* HgKRbSb in P63mc, No. 186: MS-B86bl density of states within about 0.2 eV of the Fermi energy 0.501 states/eV per atom, energy difference ΔE with respect to the P-6m2 phase -0.69 meV/atom
* Y3ZnGa2 in P-3m1: r²SCAN ρλ figure of merit along the worst transport axis 24.4 ×10⁻¹⁶ Ω m²